Formula & Space group & Case & Method & Result \\
\hline
Ta$_{3}$Si$_{2}$ & P4/mbm & - & r2SCAN & permittivity at 633 nm (ε1) -0.54; permittivity at 633 nm (ε2) 22 \\
In$_{0.3125}$Al$_{0.125}$Ga$_{0.5625}$N–Al$_{x}$Ga$_{1-x}$N (x = 0.3125) heterointerface, strained to ZnO (10$\bar{1}$0) & - & - & HSE06 + SOC & electron barrier from the first layer into the second 0.835 eV; calculated first layer's gap 2.35 eV; calculated second layer's gap 3.51 eV \\
RuCo2PtAl4 & R-3m & (11-20) surface, 6.2 Å film & r2SCAN & work function 4.86 eV \\
SrPdGe$_{2}$ & R$\bar{3}$m & - & r2SCAN & unscreened plasma energy of free electrons 4.41 eV; least unscreened plasma energy over polarisations 3.31 eV; lowest plasmon 13.55 eV; plasmonic quality −ε1/ε2 at 633 nm 0.07; sunlight absorbed by an opaque piece 50 %; daylight through a 10 nm film 35 % \\
YBiO2Br2 & P4mm & - & r²SCAN shifted to the HSE06 gap + SOC & onset of direct absorption at 1 per μm 3.43 eV; calculated onset above band gap 0.44 eV; onset of direct absorption at 10 per μm 3.92 eV; direct absorption at 589 nm 0.00 per μm; efficiency of an ideal solar cell 0.5 μm thick by direct absorption 1.4 % \\
Sc3Ru2Ge3 & Cmcm & - & r2SCAN & colour CIELAB (L*) 73; colour CIELAB (a*) -3; colour CIELAB (b*) -1; colour CIELAB (C*) 3 \\
YRhB$_{4}$ & Pbam & - & r2SCAN & mean on site force constant (Y) 192 N/m; mean on site force constant (Rh) 250 N/m; mean on site force constant (B) 231 N/m \\
LaB$_{6}$(111) grown on hexagonal Si$_{3}$N$_{4}$(10$\bar{1}$0) & - & - & r²SCAN+rVV10 & shortest distance across 1.55 Å; interface dipole -1.37 eV \\
Sr3Zn4Ge4 & Immm & - & r2SCAN & colour CIELAB (L*) 75; colour CIELAB (a*) -2; colour CIELAB (b*) -5; colour CIELAB (C*) 6 \\
Sr2LaTaO6 & P21/c & - & r2SCAN & electron density of states mass 0.94 m_e; effective density of conduction states at 300 K 2.3e+19 per cm³; distance to the next conduction band 0.12 eV; hole mass 5.7 m_e; hole density of states mass 12 m_e; effective density of valence states at 300 K 1e+21 per cm³ \\
Y$_{2}$InB$_{2}$ & P$\bar{6}$m2 & - & r2SCAN & volume 18.0 Å³ per atom \\
Hf$_{2}$PtS$_{4}$Se$_{2}$ & P3m1 & - & vdW-DF3-opt1 & volume 21.6 Å³ per atom \\
NaRhGeO$_{4}$ & Imma & - & r2SCAN & energy above hull 0.0 meV/atom; cohesive energy 4.69 eV/atom; density 5.53 g/cm³ \\
Ba2PtGa & R3m & - & r²SCAN+rVV10 & plasma frequency 2.55 eV; rms Fermi velocity 3.41 ×10⁵ m/s; resistivity times mean free path 32.3 ×10⁻¹⁶ Ω m²; lowest plasma frequency 1.57 eV; highest plasma frequency 2.92 eV; resistivity times mean free path along best axis 25.5 ×10⁻¹⁶ Ω m² \\
C$_{10}$H$_{8}$O$_{4}$ & C2/c & - & r²SCAN+rVV10 & energy above hull 331 meV/atom; cohesive energy 5.12 eV/atom; density 1.71 g/cm³ \\
Si$_{1-x}$Ge$_{x}$ (x = 0.627) & Fd$\bar{3}$m & chemically disordered alloy & r2SCAN & volume 21.7 Å³ per atom \\